According to DFT (r2SCAN), V6ZnSn [I41/amd] has a cell volume of 473.0 Å³ and a number of formula units Z of 4.